- LaRuY2 (Cmcm, #63): r²SCAN mean Bader basin volume (La) 30.8 Å³, mean Bader basin volume (Y) 24.5 Å³, mean Bader basin volume (Ru) 35.0 Å³
- F6LiNa2Ni (I4/mmm, #139): r²SCAN+U mean Bader basin volume (Na) 9.0 Å³, mean Bader basin volume (Li) 2.6 Å³, mean Bader basin volume (Ni) 6.7 Å³, mean Bader basin volume (F) 13.6 Å³
- Ti5Zr (C2/c, #15): r²SCAN mean Bader basin volume (Zr) 23.0 Å³, mean Bader basin volume (Ti) 17.2 Å³
- BaGeLiNaS4 (I-4, #82): r²SCAN mean Bader basin volume (Na) 10.2 Å³, mean Bader basin volume (Li) 3.8 Å³, mean Bader basin volume (Ba) 27.3 Å³, mean Bader basin volume (Ge) 12.5 Å³, mean Bader basin volume (S) 33.9 Å³